| formula | symmetry | theory | EFG V<sub>zz</sub> (Ge) [×10²¹ V/m²] | EFG asymmetry parameter η at the Ge site | magnitude of the Ge quadrupole coupling constant [MHz] | highest Ge NQR frequency [MHz] | EFG V<sub>zz</sub> (Cl) [×10²¹ V/m²] | EFG asymmetry parameter η at the Cl site |
|---|---|---|---|---|---|---|---|---|
| Pb3GeBr6Cl2 | C2/m | r²SCAN+rVV10 | -0.61 | 0.90 | 2.89 | 0.448 | -7.24 | 0.76 |